Calculated properties

Ni3PdO6 (R3)
functional: r²SCAN+U
mean Ni on-site force constant: 301 N/m
mean Pd on-site force constant: 603 N/m
mean O on-site force constant: 230 N/m

Rb2Th2S5 (Cmce)
functional: r²SCAN+rVV10
mean Rb on-site force constant: 37 N/m
mean Th on-site force constant: 163 N/m
mean S on-site force constant: 95 N/m

Rb2LiNiCl6 (P-3m1)
functional: r²SCAN+U+rVV10
mean Rb on-site force constant: 24 N/m
mean Li on-site force constant: 32 N/m
mean Ni on-site force constant: 168 N/m
mean Cl on-site force constant: 53 N/m

caesium metavanadate (Pbcm)
functional: r²SCAN
mean Cs on-site force constant: 35 N/m
mean V on-site force constant: 798 N/m
mean O on-site force constant: 250 N/m

MnSc2TeO8 (Cmmm)
functional: r²SCAN+U
mean Mn on-site force constant: 392 N/m
mean Sc on-site force constant: 263 N/m
mean Te on-site force constant: 682 N/m
mean O on-site force constant: 229 N/m